Simulation summary

HfTiInGa in P4mm was studied in PET-OMat-S (machine-learned potential), where its conventional cell volume equals 75.29 Å³ and its number of formula units Z equals 1.

Within PET-MAD-S 1.6 (machine-learned potential), InGaBi2 in R-3m is found to have a conventional cell volume (hexagonal axes) of 340.6 Å³, a number of formula units Z of 3 and a volume per atom of 28.38 Å³.

Rb2LiSc3S6 in P-3m1 was studied in r2SCAN+rVV10, where its cell volume V equals 261.8 Å³, its number of atoms in the cell equals 12 and its volume per atom equals 21.82 Å³.

Within SevenNet-0 (machine-learned potential), PbGe2Si5 in Fmm2 is found to have a unit cell volume of 751.2 Å³, a number of atoms in the cell of 32 and a volume per atom of 23.47 Å³.

Mg6Pd5HfBr36 in P321 was studied in r²SCAN, where its unit-cell volume equals 1409 Å³, its number of atoms in the cell equals 48 and its volume per atom equals 29.35 Å³.

Within HSE06, CsAu3SbP in R3m is found to have a conventional cell volume (hexagonal axes) of 646.9 Å³ and a number of formula units Z of 3.

Within HSE12, TaCu3 in Pm-3m is found to have a volume of the unit cell (Z = 1) of 55.42 Å³.

Within r2SCAN+U, Er2Cr4O15 in P-3 is found to have a conventional cell volume (21 atoms) of 352.0 Å³ and a volume per atom of 16.76 Å³.